Computed values

Y$_4$Ni$_3$Al in Pmm2 was studied in r2SCAN, where its mean Bader effective charge Q$_B$ of Y equals 1.47 e, its mean Bader effective charge Q$_B$ of Ni equals -1.68 e and its mean Bader effective charge Q$_B$ of Al equals -0.83 e. Within r2SCAN+rVV10, C$_{28}$H$_{36}$O$_2$S$_4$Si$_2$ in P-1 is found to have a mean Bader effective charge Q$_B$ of H of 0.03 e, a mean Bader effective charge Q$_B$ of Si of 2.90 e, a mean Bader effective charge Q$_B$ of C of -0.18 e, a mean Bader effective charge Q$_B$ of O of -1.18 e and a mean Bader effective charge Q$_B$ of S of 0.17 e. C$_{16}$H$_{15}$ in P-1 was studied in r2SCAN+rVV10, where its mean Bader effective charge Q$_B$ of C equals -0.02 e and its mean Bader effective charge Q$_B$ of H equals 0.02 e. Zn(N$_3$)$_2$ in P2$_1$/c was studied in r2SCAN+rVV10, where its mean Bader effective charge Q$_B$ of Zn equals 1.30 e and its mean Bader effective charge Q$_B$ of N equals -0.22 e. Within r2SCAN, Ca$_2$Ag$_3$Sn$_2$ in C2/m is found to have a mean Bader effective charge Q$_B$ of Ca of 1.39 e, a mean Bader effective charge Q$_B$ of Ag of -0.52 e and a mean Bader effective charge Q$_B$ of Sn of -0.61 e. C$_{14}$H$_{14}$BrNO$_2$ in Cc was studied in r2SCAN+rVV10, where its mean Bader effective charge Q$_B$ of C equals 0.21 e, its mean Bader effective charge Q$_B$ of H equals 0.07 e, its mean Bader effective charge Q$_B$ of O equals -1.23 e, its mean Bader effective charge Q$_B$ of N equals -1.29 e and its mean Bader effective charge Q$_B$ of Br equals -0.16 e. Within r2SCAN, Rb4K3AgF8 in R-3m is found to have a mean Bader effective charge Q$_B$ of Rb of 0.88 e, a mean Bader effective charge Q$_B$ of K of 0.87 e, a mean Bader effective charge Q$_B$ of Ag of 0.74 e and a mean Bader effective charge Q$_B$ of F of -0.86 e. Within r2SCAN, TaFeRuGa in F-43m is found to have a mean Bader effective charge Q$_B$ of Ta of 1.25 e, a mean Bader effective charge Q$_B$ of Fe of -0.36 e, a mean Bader effective charge Q$_B$ of Ru of -1.13 e and a mean Bader effective charge Q$_B$ of Ga of 0.24 e. L21 Pd$_2$MnSn was studied in r2SCAN, where its mean Bader effective charge Q$_B$ of Pd equals -0.70 e, its mean Bader effective charge Q$_B$ of Mn equals 0.89 e and its mean Bader effective charge Q$_B$ of Sn equals 0.50 e. Within r2SCAN+U, BaYFe4O7 in P21 is found to have a mean Bader effective charge Q$_B$ of Ba of 1.58 e, a mean Bader effective charge Q$_B$ of Y of 2.26 e, a mean Bader effective charge Q$_B$ of Fe of 1.45 e and a mean Bader effective charge Q$_B$ of O of -1.38 e. Within r2SCAN+U, Tl$_3$FeF$_6$ in P2$_1$/c is found to have a mean Bader effective charge Q$_B$ of Tl of 0.88 e, a mean Bader effective charge Q$_B$ of Fe of 2.12 e and a mean Bader effective charge Q$_B$ of F of -0.79 e. Within r2SCAN, Ba$_3$PdTe$_2$O$_9$ in P-3m1 is found to have a mean Bader effective charge Q$_B$ of Ba of 1.62 e, a mean Bader effective charge Q$_B$ of Pd of 1.01 e, a mean Bader effective charge Q$_B$ of Te of 2.82 e and a mean Bader effective charge Q$_B$ of O of -1.28 e.